r²SCAN gives F$_{7}$SiYb in P2$_{1}$ a unit cell volume of 217.4 Å³ and a number of formula units Z of 2. PBEsol predicts that Al$_{5}$As$_{4}$Bi$_{3}$In$_{2}$ in R3m has a unit cell volume (hexagonal axes) of 1178 Å³, a number of formula units Z of 3 and a volume per atom of 28.06 Å³. r²SCAN gives double perovskite Br$_{6}$Cs$_{2}$InNa a unit cell volume (40 atoms) of 1396 Å³ and a volume per atom of 34.89 Å³. PBE predicts that AlAs$_{4}$BGa$_{2}$ in Pm has a unit cell volume of 168.8 Å³ and a number of atoms in the cell of 8. PBEsol gives Mg3Cu6AlGa2 in C2/m a unit cell volume (24 atoms) of 331.1 Å³. r²SCAN predicts that Li$_{6}$N$_{3}$Ni in Cmcm has a unit cell volume of 412.0 Å³, a number of atoms in the cell of 40 and a volume per atom of 10.30 Å³. r2SCAN+rVV10 predicts that Ga15OsSe40 in P1 has a unit cell volume (56 atoms) of 1430 Å³. r²SCAN gives Cu$_{4}$Mn in I4/m a unit cell volume (Z = 2) of 120.4 Å³ and a volume per atom of 12.04 Å³. r²SCAN predicts that Hf$_{3}$N$_{8}$Si$_{3}$ in R3 has a unit cell volume (hexagonal axes, Z = 3) of 487.2 Å³ and a volume per atom of 11.60 Å³. r²SCAN gives B$_{6}$Cs$_{2}$H$_{6}$ in Fm$\bar{3}$m a unit cell volume of 878.1 Å³ and a number of atoms in the cell of 56. PBEsol gives CdS$_{5}$Zn$_{4}$ in R3m a unit cell volume (hexagonal axes) of 608.2 Å³ and a number of atoms in the cell of 30. r²SCAN predicts that AgBa$_{2}$Sb in Fm$\bar{3}$m has a unit cell volume of 581.9 Å³ and a number of atoms in the cell of 16. r²SCAN gives L12 Pd$_{3}$Ti a unit cell volume (Z = 1) of 59.00 Å³ and a volume per atom of 14.75 Å³. r2SCANh gives CaMg3SiN4 in I41/a a unit cell volume (144 atoms) of 1725 Å³. rev-vdW-DF2 predicts that hexagonal Mn$_{5}$Si$_{3}$ has a unit cell volume (Z = 2) of 181.3 Å³ and a volume per atom of 11.33 Å³. PBEsol gives Si$_{2}$TaZr in R$\bar{3}$m a unit cell volume (hexagonal axes) of 212.9 Å³ and a number of formula units Z of 3. r²SCAN gives Ca3MoO6 in Cmc21 a unit cell volume (Z = 4) of 620.0 Å³. r2SCAN+rVV10 gives diarsenic tetraiodide in P$\bar{1}$ a unit cell volume (Z = 1) of 227.9 Å³. PBEsol predicts that Ge$_{2}$HfO$_{6}$Zr in Pmm2 has a unit cell volume of 136.5 Å³ and a number of formula units Z of 1. r²SCAN gives Au2InSn4 in R-3m a unit cell volume (hexagonal axes) of 539.2 Å³, a number of atoms in the cell of 21 and a volume per atom of 25.68 Å³. MACE-MPA-0 (machine-learned potential) gives N$_{2}$NbV in Cm a unit cell volume of 318.6 Å³ and a number of formula units Z of 8. PBEsol gives Ba4SbAs in Cmcm a unit cell volume of 922.8 Å³, a number of formula units Z of 4 and a volume per atom of 38.45 Å³. r²SCAN gives BaCu$_{2}$O$_{4}$Pd in Ama2 a unit cell volume of 409.2 Å³ and a number of atoms in the cell of 32. r²SCAN gives C$_{3}$Ge$_{4}$Si$_{5}$ in Cm a unit cell volume of 462.2 Å³ and a number of formula units Z of 2. r²SCAN predicts that Ge$_{3}$Pd$_{5}$Sr$_{2}$ in Ibam has a unit cell volume of 798.4 Å³ and a number of formula units Z of 4. vdW-DF3-opt1 gives RuTi$_{2}$Zn in P4/mmm a unit cell volume (4 atoms) of 58.26 Å³ and a volume per atom of 14.57 Å³. HSE06 predicts that CdHg$_{2}$Se$_{3}$TeZn in Cm has a unit cell volume (16 atoms) of 466.6 Å³ and a volume per atom of 29.16 Å³. r²SCAN predicts that Ag$_{5}$Ba$_{2}$LaS$_{6}$ in C2/m has a unit cell volume (Z = 2) of 671.7 Å³. r2SCAN+rVV10 gives I$_{5}$InSi in C2/c a unit cell volume (56 atoms) of 2539 Å³. PBEsol gives Co2PtCu2 in R-3m a unit cell volume (hexagonal axes, 15 atoms) of 180.3 Å³ and a volume per atom of 12.02 Å³. r²SCAN gives AsFeNi in Pm a unit cell volume of 115.7 Å³ and a number of atoms in the cell of 9. LDA predicts that GeSc$_{4}$Te$_{7}$ in P$\bar{3}$m1 has a unit cell volume (Z = 1) of 331.1 Å³.